Computed values

* Li3Ni5O10 (P1): Boltzmann equation in r2SCAN+U (remark: without scattering by spins) lattice thermal conductivity anisotropy κ_max/κ_min at 300 K (r2SCAN+U, BTE) 5.00, r2SCAN+U BTE phonon thermal conductivity κph in the direction of poorest heat conduction at 300 K 2.71 W/m-K, mean phonon thermal conductivity κph at 300 K calculated using r2SCAN with a Hubbard U correction 9.54 W/m-K